Computed values

## ScCo2Sn (space group Fm-3m)
PBEsol+DMFT results
Sommerfeld coefficient: 33.880 mJ/(mol K²)

## orthorhombic Cr2Mn (space group Cmcm), +1.6% equibiaxial strain in (010)
PBEsol+DMFT results
Sommerfeld coefficient: 13.269 mJ/(mol K²)

## monoclinic Hf2Nb2C3 (space group C2/m)
PBEsol+DMFT results
Sommerfeld coefficient: 5.306 mJ/(mol K²)

## tetragonal Pt2NiGa (space group I4/mmm)
PBEsol+DMFT results
Sommerfeld coefficient: 15.608 mJ/(mol K²)

## monoclinic Ca2HfVN4 (space group P2/m)
PBEsol+DMFT results
Sommerfeld coefficient: 13.440 mJ/(mol K²)

## trigonal RuCo2Ag (space group P3m1), under 9 GPa
PBEsol+DMFT results
Sommerfeld coefficient: 57.40 mJ/(mol K²)

## monoclinic Sc3Co6CdIn2 (space group C2/m)
PBEsol+DMFT results
Sommerfeld coefficient: 28.63 mJ/(mol K²)

## TiTaB3 (space group Cmcm), (001) surface, 6.1 Å film
PBEsol+DMFT results
Sommerfeld coefficient: 4.980 mJ/(mol K²)

## L12 TiAl3 (space group Pm-3m), +3% shear strain between [110] and [001]
PBEsol+DMFT results
Sommerfeld coefficient: 6.000 mJ/(mol K²)

## tetragonal SrRhIrGe2 (space group I-4m2)
PBEsol+DMFT results
Sommerfeld coefficient: 3.150 mJ/(mol K²)

## W2Nb (space group Cmcm)
PBEsol+DMFT results
Sommerfeld coefficient: 2.988 mJ/(mol K²)

## tetragonal MgTaCo2 (space group P4/mmm), +1.6% equibiaxial strain in (001)
PBEsol+DMFT results
Sommerfeld coefficient: 16.152 mJ/(mol K²)